Computed values

At the r²SCAN+rVV10 level, tetragonal Gd5IrSb4 (001) (I4/m) shows a surface energy of 0.72 J/m².